Simulation summary

Task: estimate the r²SCAN+rVV10 result for 1T-VS2 (remark: the magnetic order is undecided).
Answer: total magnetic moment 1.00 μB per formula unit

Task: estimate the r²SCAN+rVV10 result for K4Tl2SCl4 (P4/mnc).
Answer: total magnetic moment 0.00 μB per formula unit

Task: estimate the r²SCAN result for SrMo2O5 (R3m).
Answer: total magnetic moment 0.00 μB per formula unit

Q: What does r²SCAN+rVV10 give for Lu2ZnSe4 (P-3m1)?
A: The total magnetic moment is 0.00 μB per formula unit.